| formula | symmetry | functional | remark | result |
|---|---|---|---|---|
| BaPdSnGe2 | I4mm | DFT-r2SCAN | metallic, and in good metals electrons carry most of the heat | ratio of bulk modulus to shear modulus 2.15; longitudinal acoustic velocity 4.00 km/s; shear-wave speed cs 2.14 km/s; average sound velocity 2.39 km/s; Debye temperature TD 248 K; theoretical minimum κL 0.56 W m-1 K-1 |
| Ca2Ti3O8 | C2/m | r2SCAN+rVV10 | - | mass density 3.69 g/cm^3; decomposition energy ΔEd (compound minus competing phases) 19 meV/atom; cohesion energy 6.69 eV per atom |
| Pt2CrS6 | C2/m | r2SCAN+rVV10 | - | principal component of the electric field gradient at the chromium site 1.50 ×10²¹ V/m²; η of the EFG at Cr 0.09; abs(CQ) for Cr 5.43 MHz; highest nuclear quadrupole resonance frequency of chromium 2.72 MHz |
| La2GeS | I41/amd | r2SCAN+rVV10 | - | average atomic basin volume of lanthanum from Bader analysis 23.4 Å^3; average atomic basin volume of germanium from Bader analysis 35.5 Å^3; average atomic basin volume of sulfur from Bader analysis 29.9 Å^3 |